Calculated properties

compound & space group & system & method & remark & result \\
\hline
La3Mg4Ga4 intermetallic & Immm & - & DFT-r2SCAN & - & permittivity at 633 nm (ε1) 1.6; permittivity at 633 nm (ε2) 30 \\
ZnMo2O4 (zinc molybdenum oxide) & Ima2 & (110)-oriented surface & the study of a molecule's splitting in DFT (r2SCAN, on a path from the gas that only a learned potential relaxed) & on (110) & barrier to splitting gaseous NH3 in r2SCAN 0.00 eV \\
AgCdF4 (silver cadmium fluoride) & I4/mcm & - & DFT-r2SCAN & - & largest spin moment within a sphere 0.58 μB; best other order less best altermagnet -5.2 meV per magnetic atom \\
MgZrIr2 intermetallic & P4/mmm & 193Ir Mössbauer spectroscopy & DFT-r2SCAN & - & isomer shift against Ir metal (Ir) 0.56 mm/s \\
Al6AsN5 & P31m & - & PET-OMAD-S (machine-learned potential) & - & bulk modulus 164 GPa \\
monoclinic Y2SiO5 (10-1)/hexagonal CuI (10-10) stack & - & - & r2SCAN+rVV10 with HSE06 band edges & - & valence offset (film less substrate) -3.23 eV; conduction offset (film less substrate) 0.73 eV \\
Ba2ZnO2BrCl & Cm & - & HSE06+BSE & - & binding energy of the lowest direct exciton 0.894 eV; refractive index at 589 nm with excitons 2.013 \\
CaSr2BaSb2O & I4mm & hole transport & HSE06 + spin-orbit coupling & - & Seebeck coefficient at 300 K (doping 1e+18 per cm³) 429 μV/K; Seebeck coefficient at 300 K (doping 1e+19 per cm³) 236 μV/K; Seebeck coefficient at 300 K (doping 1e+20 per cm³) 73 μV/K; Seebeck coefficient at 300 K (doping 1e+21 per cm³) 22 μV/K \\